First-principles data

WDyB4 (Pbam) | DFT-r2SCAN | m*_DOS (electrons): 1.6 m0 | effective density of states for electrons at T = 300 K: 5.3e+19 cm^-3 | energy separation between the two lowest conduction bands: 0.12 eV | hole effective mass: 0.36 m0 | hole DOS effective mass: 1.1 m0 | effective DOS Nv (T = 300 K): 3.1e+19 cm^-3
Mn2Sr2O5 (Pbam) | r2SCAN+U | m*_DOS (electrons): 3.3 m0 | effective density of states for electrons at T = 300 K: 1.5e+20 cm^-3 | ΔE to next CB (same spin): 0.00 eV | hole effective mass: 2.8 m0 | hole DOS effective mass: 4.2 m0 | effective DOS Nv (T = 300 K): 2.1e+20 cm^-3
PuPbKCl6 (P42nm) | r2SCAN+rVV10 | m*_DOS (electrons): 13 m0 | effective density of states for electrons at T = 300 K: 1.2e+21 cm^-3 | ΔE to next CB (same spin): 0.00 eV | spin splitting between the conduction band edges: 1.57 eV | hole DOS effective mass: 24 m0 | effective DOS Nv (T = 300 K): 3e+21 cm^-3
Na3In2(PO4)3 (C2/c) | DFT-r2SCAN | m*_DOS (electrons): 0.47 m0 | effective density of states for electrons at T = 300 K: 8.1e+18 cm^-3 | energy separation between the two lowest conduction bands: 1.54 eV | hole effective mass: 9.5 m0 | hole DOS effective mass: 12 m0 | effective DOS Nv (T = 300 K): 1.1e+21 cm^-3
Mo2RuTe4 (P-1) | r2SCAN+rVV10 | m*_DOS (electrons): 1.2 m0 | effective density of states for electrons at T = 300 K: 3.2e+19 cm^-3 | energy separation between the two lowest conduction bands: 0.33 eV | hole effective mass: 0.42 m0 | hole DOS effective mass: 0.57 m0 | effective DOS Nv (T = 300 K): 1.1e+19 cm^-3
C4H4Br2O2 (Pbca) | r2SCAN+rVV10 | m*_DOS (electrons): 2.4 m0 | effective density of states for electrons at T = 300 K: 9.2e+19 cm^-3 | energy separation between the two lowest conduction bands: 0.00 eV | hole effective mass: 5.6 m0 | hole DOS effective mass: 4.3 m0 | effective DOS Nv (T = 300 K): 2.2e+20 cm^-3